DFT results

Al5As2Bi3 (space group #160) / DFT (PBEsol) / unit-cell volume (hexagonal axes) 843.3 Å³ / number of formula units Z 3 / volume per atom 28.11 Å³
Ba3MgSi2O8 (space group #147) / DFT (r2SCAN) / unit-cell volume 596.8 Å³ / number of atoms in the cell 42 / volume per atom 14.21 Å³
RbFeCl4 (space group #88) / r²SCAN+U / unit-cell volume 752.9 Å³ / number of atoms in the cell 24
HfZrCrN3 (space group #156) / DFT (PBE) / unit-cell volume (Z = 1) 65.14 Å³
TaMo2 (space group Fmmm) / DFT (r2SCAN) / unit-cell volume 196.1 Å³ / number of formula units Z 4
SrCu3Ti4O12 (space group Im-3) / hybrid DFT (HSE06) / unit-cell volume 406.8 Å³ / number of formula units Z 2 / volume per atom 10.17 Å³
AuSi4Sb2 (space group #12) / DFT (r2SCAN) / unit-cell volume (14 atoms) 304.2 Å³
Al2MoO6 (space group #141) / DFT (r2SCAN) / unit-cell volume (72 atoms) 784.8 Å³ / volume per atom 10.90 Å³
LiMg5NiCrO8 (space group #71) / r²SCAN+rVV10 / unit-cell volume 286.7 Å³ / number of atoms in the cell 32
NdMnCuGe2 (space group #119) / DFT (r2SCAN) / unit-cell volume (10 atoms) 182.8 Å³
PuICl (space group #156) / r²SCAN+rVV10 / unit-cell volume 98.40 Å³ / number of atoms in the cell 3
MgGa2 (space group #155) / vdW-DF-cx / unit-cell volume (hexagonal axes, 18 atoms) 334.7 Å³
ScAlN2 (space group #141) / DFT (PBE) / unit-cell volume 162.5 Å³ / number of formula units Z 4
Eu2Rh5B4 (space group Fmmm) / PBE+U / unit-cell volume 630.1 Å³ / number of atoms in the cell 44
Sc2FeIn4Sn2 (space group #139) / DFT (PBEsol) / unit-cell volume 391.6 Å³ / number of atoms in the cell 18
HfZr3W4Ag4 (space group #107) / DFT (r2SCAN) / unit-cell volume 436.0 Å³ / number of atoms in the cell 24
NaMnBr3 (space group #40) / r²SCAN+U+rVV10 / unit-cell volume (Z = 4) 633.6 Å³
CuAuSn8 (space group #21) / SevenNet-l3i5 (machine-learned potential) / unit-cell volume 509.6 Å³ / number of formula units Z 2
Tl2CuAuS2 (space group C2/m) / r²SCAN+rVV10 / unit-cell volume 294.0 Å³ / number of formula units Z 2
SnCdSe2 (space group #166) / MACE-MPA-0 (machine-learned potential) / unit-cell volume (hexagonal axes, Z = 3) 309.4 Å³
HfZr3N4O2 (space group #38) / DFT (PBEsol) (remark: doubtful: it relaxed to a cell whose proportions differ from the given one's by over 8%) / unit-cell volume (20 atoms) 348.4 Å³ / volume per atom 17.42 Å³
tetragonal GeS2 (space group #122) / r²SCAN+rVV10 / unit-cell volume 279.6 Å³ / number of formula units Z 4 / volume per atom 23.30 Å³
Ag2HgZrS2Te2 (space group #5) / DFT (PBEsol) / unit-cell volume (Z = 2) 444.9 Å³
Na2MoTe4O12 (space group #15) / DFT (r2SCAN) / unit-cell volume (76 atoms) 1103 Å³ / volume per atom 14.51 Å³
AgAl2AsSe2 (space group #119) / MS0 / unit-cell volume (12 atoms) 289.7 Å³
Y2MgGa2 (space group #127) / DFT (PBE) / unit-cell volume (Z = 2) 235.0 Å³
CoPt7 (space group #225) / DFT (PBEsol) / unit-cell volume (Z = 4) 466.6 Å³ / volume per atom 14.58 Å³
ZnSe (space group #194) / PET-OMAD-S (machine-learned potential) / unit-cell volume 74.04 Å³ / number of formula units Z 2
IrSe2 (space group Pa-3) / PET-OMAD-S (machine-learned potential) / unit-cell volume (Z = 4) 216.3 Å³
Li4CuAlSe4 (space group P21) / r²SCAN+rVV10 / unit-cell volume 369.6 Å³ / number of atoms in the cell 20 / volume per atom 18.48 Å³
Ti4SnC2Te (space group #187) / DFT (r2SCAN) / unit-cell volume 120.3 Å³ / number of formula units Z 1
Ni3Be2Zn3 (space group P4/mmm) / DFT (r2SCAN) / unit-cell volume (Z = 1) 86.00 Å³